## Cu (copper)
OFR2 results
isotropic shear modulus: 59.7 GPa
isotropic Young's modulus: 160 GPa
isotropic Poisson's ratio: 0.338
elastic constant C11: 206 GPa
elastic constant C12: 144 GPa
elastic constant C13: 144 GPa
experimental value: shear modulus = 48.3 GPa (fcc), Young's modulus = 125 GPa (annealed), Poisson's ratio = 0.36 (>99.95% purity), C11 = 168 GPa (fcc, single crystal), C12 = 122.1 GPa (fcc)